Simulation summary

According to DFT (r2SCAN), As2Ba4NPZn2 (Pm) (-1.5% equibiaxial strain in (001)) has a longest N–neighbour distance in the first coordination sphere of 1.918 Å and an out-of-plane strain normal to (001) of 1.381 %.
At the r2SCAN+D3(BJ) level, C14H16Ag2N6O8 (P-1) (P = 2 GPa) shows a longest N–neighbour distance in the first coordination sphere of 1.379 Å and a ΔV/V_0 of -9.073 %.
According to r2SCAN+D3(BJ), C12H12N2Te2 (P-1) (P = 6 GPa) has a longest N–neighbour distance in the first coordination sphere of 1.333 Å and a ΔV/V_0 of -20.92 %.